* Nb6Ti5ZnO26 in P2/m, #10: r²SCAN B0 180 GPa